First-principles data

InAl2N3 [Cmc21] was studied in HSEsol, where its magnetic moment equals 0.00 μB/atom.
Within r2SCAN, Ba2GdPaO6 [Fm-3m] is found to have a magnetic moment of 0.70 μB/atom.
Within B3LYP, MnSO4 [Cmcm] (remark: in its own antiferromagnetic order) is found to have a magnetic moment of 0.00 μB/atom.
Sr3CuTiO6 [C2/c] was studied in PBEsol, where its magnetic moment equals 0.09 μB/atom.
Within r2SCAN+U, Mg3Fe3(AsO4)4 [P21/c] is found to have a magnetic moment of 0.00 μB/atom.
Cs5Tc2N6 [C2/c] was studied in r2SCAN+rVV10, where its magnetic moment equals 0.00 μB/atom.
Within r2SCAN, KHg2PdF8 [P-1] is found to have a magnetic moment of 0.00 μB/atom.
Within r2SCAN, MnPd7As2 [I4/mmm] is found to have a magnetic moment of 0.47 μB/atom.
Within r2SCAN+U, Mg5MnO6 [C2/m] is found to have a magnetic moment of 0.00 μB/atom.
Zr2N2Po [P63/mmc] was studied in HSE06, where its magnetic moment equals 0.00 μB/atom.
A 2D sheet of MnSeTe (two layers, parallel, Se over Se) was studied in r2SCAN+rVV10, where its magnetic moment equals 1.02 μB/atom.
EuGe2O5 [C2/c] was studied in r2SCAN, where its magnetic moment equals 0.86 μB/atom.
CaZrSb [P4/nmm] was studied in r2SCAN, where its magnetic moment equals 0.00 μB/atom.
Fe4CoPd3 [P4/mmm] was studied in PBEsol, where its magnetic moment equals 1.77 μB/atom.
MnAl2S2Se2 [P1] was studied in r2SCAN+rVV10, where its magnetic moment equals 0.71 μB/atom.
Within r2SCAN, EuPd2Sb2 [P4/nmm] is found to have a magnetic moment of 0.00 μB/atom.
Within r2SCAN+rVV10, C14H14B2CuN2O8S4 [P-1] is found to have a magnetic moment of 0.02 μB/atom.
Within r2SCAN, Li5Zr3S8 [R-3m] is found to have a magnetic moment of 0.00 μB/atom.
Within r2SCAN+rVV10, NpI2F [R3m] is found to have a magnetic moment of 0.00 μB/atom.
Within r2SCAN, Fe3Pt4Zn [Pmmm] is found to have a magnetic moment of 0.00 μB/atom.
Within r2SCAN, Ti2Se3 [R-3] is found to have a magnetic moment of 0.16 μB/atom.
Within r2SCAN, Zr4Zn3 [I4/mmm] is found to have a magnetic moment of 0.08 μB/atom.
Sr2Am(PO4)2 [R-3m] was studied in r2SCAN, where its magnetic moment equals 0.54 μB/atom.
Sr3B2N4 [Pm-3m] was studied in r2SCAN, where its magnetic moment equals 0.00 μB/atom.